{"formula": "PrNi3Ga9", "sg": "R32", "xc": "DFT (PBE)", "cell volume V (hexagonal axes, 78 atoms) [Å³]": 1304, "volume per atom [Å³]": 16.72}
{"formula": "Bi2SSeTe", "sg": "R3m", "xc": "RPBE+D3", "cell volume V (hexagonal axes, 15 atoms) [Å³]": 457.5}
{"formula": "Cs12Ag5Bi6CuBr36", "sg": "C2/m", "xc": "HSE06 hybrid DFT", "cell volume V (Z = 2) [Å³]": 4458}
{"formula": "Y2HfZrZn12", "sg": "P-6m2", "xc": "PET-OMat-S (machine-learned potential)", "cell volume V [Å³]": 279.2, "number of atoms in the cell": 16}
{"formula": "CdHgSSe", "sg": "R3m", "xc": "PET-OMat-S (machine-learned potential)", "cell volume V (hexagonal axes) [Å³]": 340.8, "number of atoms in the cell": 12}
{"formula": "BaAg2F4", "sg": "Pnma", "xc": "r2SCAN meta-GGA", "cell volume V (28 atoms) [Å³]": 451.4, "volume per atom [Å³]": 16.12}
{"formula": "GaSe2", "sg": "P1", "xc": "r2SCAN meta-GGA", "cell volume V [Å³]": 156.0, "number of formula units Z": 2, "volume per atom [Å³]": 25.99}
{"formula": "NiAs-type TiAs", "xc": "r2SCAN meta-GGA", "cell volume V (Z = 2) [Å³]": 70.52, "volume per atom [Å³]": 17.63}
{"formula": "CaNi2Si5", "sg": "P4mm", "xc": "r2SCAN meta-GGA", "cell volume V [Å³]": 118.3, "number of atoms in the cell": 8}
{"formula": "Cs2Ge2Cl3Br3", "sg": "Cm", "xc": "DFT-LDA", "cell volume V [Å³]": 591.2, "number of formula units Z": 2, "volume per atom [Å³]": 29.56}
{"formula": "Hf2IrGa3", "sg": "R-3m", "xc": "PET-OMat-S (machine-learned potential)", "cell volume V (hexagonal axes, 18 atoms) [Å³]": 302.5, "volume per atom [Å³]": 16.81}
{"formula": "TiSn2S3Se3", "sg": "R3", "xc": "PBE+D3(BJ)", "cell volume V (hexagonal axes) [Å³]": 622.8, "number of atoms in the cell": 27}
{"formula": "Ti3Si4", "sg": "I4/mmm", "xc": "r2SCAN+rVV10+SOC", "cell volume V [Å³]": 203.4, "number of formula units Z": 2}
{"formula": "Mn2PtGa", "sg": "Pmmm", "xc": "MACE-MPA-0 (machine-learned potential)", "cell volume V (Z = 1) [Å³]": 57.23}
{"formula": "Mg6RhIn2", "sg": "P-62m", "xc": "MACE-MPA-0 (machine-learned potential)", "cell volume V [Å³]": 190.7, "number of formula units Z": 1}
{"formula": "Ba4PdCuZn2", "sg": "P-6m2", "xc": "HSE06+D3(BJ)", "cell volume V (8 atoms) [Å³]": 283.4}
{"formula": "Rb4I3Cl", "sg": "Pm-3m", "xc": "DFT (PBEsol)", "cell volume V [Å³]": 367.0, "number of atoms in the cell": 8}
{"formula": "Mg2MnCoNi4N2", "sg": "I4/mmm", "xc": "DFT (PBEsol)", "remark": "not the ground state", "cell volume V (Z = 2) [Å³]": 216.5}
{"formula": "Ti2Co3Ge", "sg": "P6_3/mmc", "xc": "SevenNet-0 (machine-learned potential)", "cell volume V (12 atoms) [Å³]": 154.5}
{"formula": "Cu3Al", "sg": "I4/mmm", "xc": "PET-OMat-S (machine-learned potential)", "cell volume V (Z = 2) [Å³]": 98.87, "volume per atom [Å³]": 12.36}
{"formula": "BaSrCuO2Se", "sg": "I4/mmm", "xc": "OFR2", "cell volume V [Å³]": 445.1, "number of formula units Z": 4, "volume per atom [Å³]": 18.54}
{"formula": "zinc-blende CdSe", "sg": "F-43m", "xc": "optB86b-vdW", "cell volume V (Z = 4) [Å³]": 231.0}
{"formula": "SnCd4SeTe4", "sg": "R3m", "xc": "PET-OMAD-S (machine-learned potential)", "cell volume V (hexagonal axes, 30 atoms) [Å³]": 800.3, "volume per atom [Å³]": 26.68}
{"formula": "MnRh2Sn", "sg": "I4/mmm", "xc": "MS0", "cell volume V [Å³]": 120.3, "number of formula units Z": 2}